compound; theory; remark; result
Ir(001)/LaInO3(100); r2SCAN+rVV10 with HSE06 band edges; -; electron barrier 1.70 eV
rhombohedral Bi(01-12)/trigonal SiO2(01-11); r2SCAN+rVV10 with HSE06 band edges; this method failed a lab check: a barrier's change between two metals on one substrate; "electron barrier 3.72 eV; hole barrier 4.14 eV"
Ti3AlC2/CdSe(0001) contact; r2SCAN with HSE06 band edges; this method failed its lab check; "electron barrier -0.60 eV; hole barrier 2.01 eV"
C49-TiSi2/Ga2AsP(110) contact; r2SCAN with HSE06 band edges; "this method failed a lab check: a barrier's change between two contacts on one III–V crystal; this method failed a lab check: a barrier's change between two nitrides or other such compounds on Si or Ge"; "electron barrier 1.03 eV; hole barrier 0.774 eV"